Computed values

formula	space group	functional	result	experimental value
Y₂SnN (yttrium tin nitride)	P6₃/mmc	DFT-r2SCAN	E_above_hull 102 meV/atom; cohesive energy 5.38 eV/atom; density of states at the Fermi level 0.29 per eV per atom; Sommerfeld constant without mass enhancement 2.72 mJ/(mol K²); crystal density 6.20 g cm⁻³; formation energy with SOC -1.305 eV/atom	-
MnIr₆In₅ intermetallic	Cmmm	DFT-r2SCAN	E_above_hull 77 meV/atom; cohesive energy 5.02 eV/atom; density of states at the Fermi level 0.19 per eV per atom; Sommerfeld constant without mass enhancement 5.5 mJ/(mol K²); crystal density 15.1 g cm⁻³; formation energy with SOC -0.163 eV/atom	-
Ti₂TaSb (titanium tantalum antimonide)	P4/mmm	DFT-PBEsol	third-law entropy at 298.15 K 126.64 J/(mol K)	-
Sr₅Pd₄ intermetallic	C2/m	DFT-r2SCAN	E_above_hull 22 meV/atom; cohesive energy 3.37 eV/atom; density of states at the Fermi level 0.33 per eV per atom; Sommerfeld constant without mass enhancement 6.93 mJ/(mol K²); crystal density 5.29 g cm⁻³	-
PbSb₂Po₄	R-3m	r2SCAN+rVV10	cohesive energy 2.76 eV/atom; density of states at the Fermi level 0.003 per eV per atom; Sommerfeld constant without mass enhancement 0.042 mJ/(mol K²); crystal density 8.74 g cm⁻³	-
Sc4Ir3Ga	P4/mmm	DFT-r2SCAN	E_above_hull 27 meV/atom; cohesive energy 6.03 eV/atom; density of states at the Fermi level 0.38 per eV per atom; Sommerfeld constant without mass enhancement 7.28 mJ/(mol K²); crystal density 10.06 g cm⁻³; formation energy with SOC -0.973 eV/atom	-
Ba₂MnTeSe₂	Pnma	r2SCAN+rVV10	heat capacity C_v at 50 K 75.0 J/(mol K); heat capacity C_v at 100 K 119.4 J/(mol K); heat capacity C_v at 200 K 140.4 J/(mol K); heat capacity C_v at 298 K 145.2 J/(mol K); heat capacity C_v at 600 K 148.8 J/(mol K); heat capacity C_v at 1000 K 149.4 J/(mol K)	-
NiSe (nickel selenide)	R3m	DFT-r2SCAN	E_above_hull 12 meV/atom; cohesive energy 3.93 eV/atom; density of states at the Fermi level 0.37 per eV per atom; Sommerfeld constant without mass enhancement 1.74 mJ/(mol K²); crystal density 7.12 g cm⁻³	density = 7.23 g/cm³ (mäkinenite); NiSe (phase not stated): cohesive energy = 728 kJ/mol (heats of formation)